Ag6Eu2SrSi6 [Fmmm, no. 69] | GGA-PBEsol | mean separation ⟨d⟩ between strontium and its 16 closest neighbors: 3.309 Å